DFT results

With GGA-PBEsol, we obtain for Pt (Fm-3m) a formation energy from the elements of 0.00 eV atom⁻¹.

With r²SCAN, we obtain for BaCa₃F₈ (barium calcium fluoride) (Pm3̄m) (at 300 K) a third-order force as a percentage of the second-order force for classical thermal displacements of 20, a Γ_4ph as a percentage of Γ_total for heat-carrying phonons of 10 and a percentage of lattice thermal conductivity from wave-like tunnelling of 19.

Calculations on C₁₁H₁₈O₃ (P2₁) with r2SCAN+rVV10 yield a hull distance of 136 meV atom⁻¹, a cohesive energy (E_coh) of 4.52 eV atom⁻¹ and a density of 1.27 g/cm3.

With r2SCAN + SOC, we obtain for Zr2NiRuBi2 (I-42d) (remark: The undoped crystal's own electrons and holes change the coefficient by 10 μV/K or more up to 10¹⁸ per cm³ at 600 K and up to 10¹⁹ at 900 K, and the second set's often at heavier doping and lower temperature too. Those values, of which some even have their sign reversed, hang on the gap, and on giving electrons and holes the same relaxation time. HSE06 gives these bands a gap of 0.67 eV) an intrinsic Seebeck coefficient along the a axis at 300 K of -124 μV K⁻¹, an intrinsic Seebeck coefficient along the a axis at 600 K of -94 μV K⁻¹, an intrinsic Seebeck coefficient along the a axis at 900 K of -93 μV K⁻¹, a Sc (undoped, 300 K) of 330 μV K⁻¹, a Sc (undoped, 600 K) of 152 μV K⁻¹ and a Sc (undoped, 900 K) of 79 μV K⁻¹.